Simulation summary

Calculations on BN [F-43m] with r2SCAN yield a number of electrons in occupied 2p states per B atom of 1.3, a band center ε_2p − E_VBM of occupied B states of -5.07 eV, a number of electrons in occupied 2p states per N atom of 4.1 and a band center ε_2p − E_VBM of occupied N states of -4.96 eV. With r2SCAN, we obtain for strontium platinum arsenide (SrPtAs) [P63/mmc] a number of electrons in occupied 5d states per Pt atom of 9.2, a normalized first moment of the occupied Pt 5d projected density of states about EF of -3.05 eV, a number of electrons in occupied 4s states per As atom of 1.7, a normalized first moment of the occupied As 4s projected density of states about EF of -11.23 eV, a number of electrons in occupied 4p states per As atom of 4.1 and a normalized first moment of the occupied As 4p projected density of states about EF of -3.12 eV. Calculations on KInCl4 [Pnna] with r2SCAN+rVV10 yield a number of electrons in occupied 3p states per K atom of 6.0, a band center ε_3p − E_VBM of occupied K states of -10.85 eV, a number of electrons in occupied 5s states per In atom of 0.8, a band center ε_5s − E_VBM of occupied In states of -5.77 eV, a number of electrons in occupied 5p states per In atom of 1.4 and a number of electrons in occupied 3p states per Cl atom of 5.5. Calculations on CoPt3 intermetallic [P-6m2] with r2SCAN yield a number of electrons in occupied 3d states per Co atom of 7.6, a normalized first moment of the occupied Co 3d projected density of states about EF of -3.07 eV, a number of electrons in occupied 5d states per Pt atom of 9.0 and a normalized first moment of the occupied Pt 5d projected density of states about EF of -3.56 eV.